TaPtAl2 (Pmc21) was studied in PBEsol, where its volume of the unit cell (Z = 2) equals 124.8 Å³ and its volume per atom equals 15.60 Å³. PbCdSn2Te4 (P2/m) was studied in r2SCAN, where its volume of the unit cell equals 255.1 Å³, its number of atoms in the cell equals 8 and its volume per atom equals 31.89 Å³. Within r²SCAN+U, LiO5V4 (#2) is found to have a volume of the unit cell (Z = 1) of 94.80 Å³. Within r2SCAN, Al4AsAu3BaSr (#25) is found to have a volume of the unit cell (10 atoms) of 220.3 Å³. Within PBEsol, Ge5Si3Sn2 (#160) is found to have a volume of the unit cell (hexagonal axes) of 723.9 Å³ and a number of formula units Z of 3. Within HSEsol+SOC, ordered LiBa0.5Ca0.5Sb (#164) is found to have a volume of the unit cell of 162.4 Å³ and a number of atoms in the cell of 6. AuBi2Pu (#129) was studied in r²SCAN+rVV10, where its volume of the unit cell equals 208.1 Å³ and its number of formula units Z equals 2. CrB-type CaSi (Cmcm) was studied in PBEsol, where its volume of the unit cell equals 184.6 Å³ and its number of formula units Z equals 4. Within optB86b-vdW, GeMg2Se4 (#62) is found to have a volume of the unit cell of 673.4 Å³ and a number of formula units Z of 4. Within PET-OMAD-S (machine-learned potential), IK (#225) is found to have a volume of the unit cell of 343.9 Å³ and a number of formula units Z of 4. Al4CdSb4Te (#160) was studied in mBEEF, where its volume of the unit cell (hexagonal axes, 30 atoms) equals 912.2 Å³. Within PBEsol, CaO4Sr3 (#65) is found to have a volume of the unit cell of 257.7 Å³ and a number of formula units Z of 2. Within SCAN, NbRu2Zr (#225) is found to have a volume of the unit cell (16 atoms) of 261.7 Å³. Within HSE06, Ag2Se (#62) is found to have a volume of the unit cell of 248.5 Å³ and a number of atoms in the cell of 12. Al4AuPdY2 (#38) was studied in PET-OMat-S (machine-learned potential), where its volume of the unit cell equals 309.2 Å³, its number of atoms in the cell equals 16 and its volume per atom equals 19.32 Å³. Within PBEsol, HfS3Zr (#12) is found to have a volume of the unit cell (Z = 4) of 386.7 Å³.